| Formula | Symmetry | Theory | Result |
|---|---|---|---|
| Ti₄CoCu₃ | Pmm2 | GGA-PBEsol | unit cell volume (8 atoms) 109.6 Å³ |
| SrS2 | C2/c | r²SCAN | unit-cell volume (Z = 4) 308.3 Å³ |
| ordered In₀.₂₅Al₀.₇₅P | Amm2 | PET-OMat-S (machine-learned potential) | cell volume V (16 atoms) 354.2 Å³ |
| Na₄Li₄HfZrO₈ | P-1 | MACE-MPA-0 (machine-learned potential) | cell volume V 225.0 Å³; number of formula units Z 1; volume per atom 12.50 Å³ |
| Cd₂SnCl₈ | I-42m | r2SCAN+rVV10 | unit-cell volume (Z = 2) 642.6 Å³ |
| FePS₃ | C2/m | rev-vdW-DF2 | conventional cell volume (20 atoms) 371.6 Å³; volume per atom 18.58 Å³ |
| Rb3KSe2 | P-4m2 | r²SCAN | volume of the conventional unit cell 253.0 Å³; number of formula units Z 1 |
| ordered Mg₀.₅Cd₀.₅P₂ | Pc | r2SCAN+rVV10 | volume of the unit cell (12 atoms) 276.1 Å³ |
| SrMn₂P₂ | I4/mmm | r²SCAN | volume of the conventional unit cell 197.6 Å³; number of atoms in the cell 10 |
| NH₄MnF₃ | P-4m2 | r2SCAN+rVV10 | cell volume V 74.25 Å³; number of atoms in the cell 9; volume per atom 8.250 Å³ |
| Sc₂Zr₃N₆ | C2/m | r²SCAN | cell volume 282.5 Å³; number of formula units Z 2 |
| GdAg₂ | I4/mmm | MACE-MPA-0 (a learned potential that was trained on PBE), at its own relaxed structure and not DFT's | volume of the unit cell (6 atoms) 133.4 Å³; volume per atom 22.23 Å³ |
| V5SiC2 | I4/mcm | r²SCAN | cell volume (Z = 4) 339.2 Å³ |
| Nb₅Se₈ | P6₃/mmc | r²SCAN | unit-cell volume 557.7 Å³; number of formula units Z 2 |
| FeIn2Se3S | P1 | r2SCAN+rVV10 | unit cell volume 708.4 Å³; number of formula units Z 4 |
| Rh2O3 | R-3c | GGA-PBEsol | conventional cell volume (hexagonal axes) 317.9 Å³; number of formula units Z 6 |